{"formula": "NaMgSb", "sg": "No. 129", "xc": "r²SCAN", "highest directional κL at room temperature (r2SCAN+vdW) [W/m·K]": 2.82}